## orthorhombic HgPb$_2$BaF$_8$ (Pmmm, no. 47)
DFT (r2SCAN) results
r2SCAN-calculated gap in the absence of spin-orbit effects: 3.04 eV

## monoclinic C$_8$H$_{16}$N$_6$S$_2$ (C2/c, no. 15)
DFT (r2SCAN) results
r2SCAN-calculated gap in the absence of spin-orbit effects: 1.76 eV

## C10H6AgNO2 (P-1)
DFT (r2SCAN) results
r2SCAN-calculated gap in the absence of spin-orbit effects: 1.87 eV

## Rb2LiVS4 (Fddd)
DFT (r2SCAN) results
r2SCAN-calculated gap in the absence of spin-orbit effects: 1.81 eV

## triclinic C$_2$H$_8$Cl$_2$N$_4$O$_2$Zn (P$\bar{1}$, no. 2)
DFT (r2SCAN) results
r2SCAN-calculated gap in the absence of spin-orbit effects: 5.45 eV

## triclinic SnRb$_4$O$_4$ (P$\bar{1}$, no. 2)
DFT (r2SCAN) results
r2SCAN-calculated gap in the absence of spin-orbit effects: 2.82 eV

## triclinic Tl$_2$U$_3$O$_{14}$Te$_2$ (P$\bar{1}$, no. 2)
DFT (r2SCAN) results
r2SCAN-calculated gap in the absence of spin-orbit effects: 2.23 eV

## monoclinic KScSe$_2$O$_8$ (C2/m, no. 12)
DFT (r2SCAN) results
r2SCAN-calculated gap in the absence of spin-orbit effects: 4.35 eV

## monoclinic CaZrP$_2$O$_8$ (C2/m, no. 12)
DFT (r2SCAN) results
r2SCAN-calculated gap in the absence of spin-orbit effects: 4.32 eV

## beta-NaHSO$_4$
DFT (r2SCAN) results
r2SCAN-calculated gap in the absence of spin-orbit effects: 6.46 eV

## rhombohedral AcCaPTe (R3m, no. 160)
DFT (r2SCAN) results
r2SCAN-calculated gap in the absence of spin-orbit effects: 1.31 eV

## tetragonal BeLiAsO$_4$ (I$\bar{4}$, no. 82)
DFT (r2SCAN) results
r2SCAN-calculated gap in the absence of spin-orbit effects: 5.33 eV

## C14H15NO7 (P21)
DFT (r2SCAN) results
r2SCAN-calculated gap in the absence of spin-orbit effects: 2.89 eV

## cubic PaScRa$_2$O$_6$ (Fm$\bar{3}$m, no. 225)
DFT (r2SCAN) results
r2SCAN-calculated gap in the absence of spin-orbit effects: 3.74 eV

## orthorhombic CaKRb$_2$Br$_5$ (Immm, no. 71)
DFT (r2SCAN) results
r2SCAN-calculated gap in the absence of spin-orbit effects: 4.36 eV

## orthorhombic Al$_4$CaSe$_7$ (Pmn2$_1$, no. 31)
DFT (r2SCAN) results
r2SCAN-calculated gap in the absence of spin-orbit effects: 3.13 eV